DFT results

tetragonal PdBi2 (No. 139); r2SCAN+rVV10; shear modulus G 16.6 GPa; Young's modulus 45.7 GPa; Poisson's ratio 0.38; ρ 11.8 g/cm^3; bulk modulus of elasticity 59.6 GPa; Ranganathan–Ostoja-Starzewski anisotropy index 0.28; vs expt.: density 11.87 g/cm³ (β, X-ray density)
CaRhIr (P4122); r²SCAN; shear modulus G 61 GPa; Young's modulus 162 GPa
modderite (cobalt arsenide); r²SCAN; shear modulus G 87 GPa; Young's modulus 220 GPa
SrMg2InSn2 (P-3m1); r²SCAN; shear modulus G 8.8 GPa; Young's modulus 24.5 GPa; Poisson's ratio 0.39; ρ 4.93 g/cm^3; bulk modulus of elasticity 36.5 GPa; Ranganathan–Ostoja-Starzewski anisotropy index 48
monoclinic CaNi2B2 (No. 15); r²SCAN; shear modulus G 70.3 GPa; Young's modulus 181 GPa; Poisson's ratio 0.29; ρ 4.91 g/cm^3; bulk modulus of elasticity 139 GPa; Ranganathan–Ostoja-Starzewski anisotropy index 0.86
orthorhombic yttrium fluoride; r²SCAN; shear modulus G 55 GPa; Young's modulus 145 GPa
clinopyroxene calcium magnesium metasilicate; r²SCAN; shear modulus G 74 GPa; Young's modulus 182 GPa; vs expt.: shear modulus 67 GPa (pyroxene, 300 K), Young's modulus 165 GPa (diopside, polycrystal, quasi-isotropic average)
orthorhombic La3Pt2Cu2Si4 (No. 71); r²SCAN; shear modulus G 49.7 GPa; Young's modulus 129 GPa; Poisson's ratio 0.30; ρ 7.93 g/cm^3; bulk modulus of elasticity 103 GPa; Ranganathan–Ostoja-Starzewski anisotropy index 0.44
cubic MnGa4 (No. 229); r²SCAN; shear modulus G 66.6 GPa; Young's modulus 160 GPa; Poisson's ratio 0.20; ρ 6.42 g/cm^3; bulk modulus of elasticity 88.9 GPa; Ranganathan–Ostoja-Starzewski anisotropy index 0.04
tetragonal Y8InS4 (No. 87); r2SCAN+rVV10; shear modulus G 40.2 GPa; Young's modulus 102 GPa; Poisson's ratio 0.26; ρ 4.83 g/cm^3; bulk modulus of elasticity 71.0 GPa; Ranganathan–Ostoja-Starzewski anisotropy index 0.43
monoclinic Y6CTe3S2 (No. 12); r²SCAN; shear modulus G 51.5 GPa; Young's modulus 127 GPa; Poisson's ratio 0.23; ρ 5.67 g/cm^3; bulk modulus of elasticity 79.8 GPa; Ranganathan–Ostoja-Starzewski anisotropy index 0.54
monoclinic LuTi3Nb2Mn12 (No. 8); r²SCAN; shear modulus G 77 GPa; Young's modulus 171 GPa